Calculated properties

## MoSO₆ [Pmn2₁, #31]
rev-vdW-DF2 results
unit cell volume (16 atoms): 219.4 Å³
volume per atom: 13.71 Å³

## La₂CdSn [Amm2, #38]
GGA-PBE results
unit cell volume: 258.5 Å³
number of formula units Z: 2
volume per atom: 32.32 Å³

## La2AgSn3 [Cm]
HSE06 results
unit cell volume (Z = 2): 329.2 Å³

## Hf₃SSe₃Te₂ [Cm, #8]
rev-vdW-DF2 results
unit cell volume (Z = 2): 474.0 Å³

## TiTaSi₂ [Immm, #71]
GGA-PBEsol results
unit cell volume (Z = 2): 118.5 Å³
volume per atom: 14.81 Å³

## MnFe₂Si₃ [Cmmm, #65]
HSE03 results
remark: doubtful
unit cell volume: 168.4 Å³
number of formula units Z: 2

## Na₂YScTe₄ [P2/m, #10]
r²SCAN results
unit cell volume: 243.3 Å³
number of atoms in the cell: 8
volume per atom: 30.41 Å³

## CuAl4As3Se2 [I-4m2]
r²SCAN results
unit cell volume: 447.4 Å³
number of atoms in the cell: 20